rev-vdW-DF2 gives LiLuF4 [I41/a] a volume of the conventional unit cell of 280.3 Å³ and a number of atoms in the cell of 24.
DFT (LDA) gives CdGa2Se2Te2 [C2] a unit cell volume of 382.3 Å³, a number of atoms in the cell of 14 and a volume per atom of 27.31 Å³.
DFT-PBEsol predicts that CoNiSi4 [Pmmn] has a cell volume V (Z = 2) of 151.6 Å³.
rev-vdW-DF2 predicts that GeSiCSn [P3m1] has a volume of the conventional unit cell (8 atoms) of 149.2 Å³.
DFT-PBEsol gives InGa2P2Sb [P3m1] a unit cell volume of 146.9 Å³ and a number of atoms in the cell of 6.
DFT-r2SCAN gives SrCa6Rh [C2/c] a conventional cell volume (Z = 4) of 1288 Å³.
MACE-MPA-0 (machine-learned potential) predicts that YNbO4 [P2_1/c] has a volume of the conventional unit cell of 163.5 Å³ and a number of atoms in the cell of 12.
DFT-r2SCAN predicts that Zr2Ag [I4/mmm] has a volume of the unit cell of 127.7 Å³ and a number of atoms in the cell of 6.
DFT-r2SCAN gives ZrNbN [P4/nmm] a volume of the unit cell (6 atoms) of 86.70 Å³.
r²SCAN+rVV10 predicts that KTm2Ag3Se5 [Cmcm] has a unit-cell volume of 1082 Å³, a number of formula units Z of 4 and a volume per atom of 24.59 Å³.
DFT-r2SCAN predicts that Sr5Ge2 [C2/c] has a unit-cell volume of 1066 Å³ and a number of atoms in the cell of 28.
DFT-HSE06 predicts that GdRbS2 [R-3m] has a unit cell volume (hexagonal axes, Z = 3) of 337.6 Å³.
DFT-PBEsol gives palmierite-type Ba3Nb2O8 [R-3m] a unit-cell volume (hexagonal axes, 39 atoms) of 661.5 Å³ and a volume per atom of 16.96 Å³.
DFT-r2SCAN gives Sc2NiAl4Si2 [I4/mmm] a unit-cell volume of 295.9 Å³ and a number of formula units Z of 2.
DFT-HSE06 predicts that LaAu4In [F-43m] has a cell volume (24 atoms) of 510.0 Å³.
r²SCAN+rVV10 gives Sr3Pd4Pt2Zn6 [I4/mmm] a cell volume (Z = 2) of 574.2 Å³.
DFT-r2SCAN gives cubic HfO2 a volume of the unit cell of 127.4 Å³ and a number of atoms in the cell of 12.
DFT-r2SCAN gives Ni5AgIn9 [P31m] a conventional cell volume (15 atoms) of 274.4 Å³ and a volume per atom of 18.29 Å³.
r²SCAN+rVV10 gives Tm3As2S3 [Amm2] a cell volume of 319.8 Å³ and a number of formula units Z of 2.
DFT-r2SCAN gives TiIn [P4/mmm] a unit cell volume of 38.38 Å³ and a number of formula units Z of 1.
DFT-r2SCAN predicts that Ta2Ru6B [Fm-3m] has a unit cell volume of 492.5 Å³ and a number of atoms in the cell of 36.
DFT-HSE06 predicts that CuSbS [Pnma] has a cell volume (12 atoms) of 274.7 Å³.
DFT-r2SCAN predicts that ZrZn2Al [P4/mmm] has a unit-cell volume of 66.08 Å³ and a number of atoms in the cell of 4.
r²SCAN+rVV10 predicts that Bi2ZrO5 [Fdd2] has a volume of the conventional unit cell of 4024 Å³ and a number of formula units Z of 32.
PET-MAD-S 1.6+D3(BJ) (machine-learned potential) gives CaSrP2Te3Se3 [P1] a conventional cell volume of 304.1 Å³, a number of formula units Z of 1 and a volume per atom of 30.41 Å³.
PET-OMAD-S+D3(BJ) (machine-learned potential) gives Hf3ZrS5Se3 [Pm] a volume of the conventional unit cell of 253.6 Å³ and a number of formula units Z of 1.
DFT-r2SCAN predicts that Rh3InSnTe2 [R-3m] has a conventional cell volume (hexagonal axes) of 432.0 Å³, a number of atoms in the cell of 21 and a volume per atom of 20.57 Å³.
r²SCAN+U+rVV10 predicts that Hg2Co12Si16O41Cl8 [Cm] has a volume of the unit cell of 2142 Å³ and a number of atoms in the cell of 158.
DFT-r2SCAN predicts that La2AlO3N [I4mm] has a cell volume V of 181.3 Å³, a number of atoms in the cell of 14 and a volume per atom of 12.95 Å³.
DFT-PBEsol gives Sc3YIn2Ga3Sb9 [P31m] a unit-cell volume (Z = 1) of 458.8 Å³ and a volume per atom of 25.49 Å³.
PET-MAD-S 1.6 (machine-learned potential) gives Cd3HgO4 [Pm-3m] a unit cell volume of 106.6 Å³ and a number of formula units Z of 1.
r²SCAN+rVV10 predicts that AgPt2Se3 [P-3m1] has a cell volume V of 244.1 Å³ and a number of atoms in the cell of 12.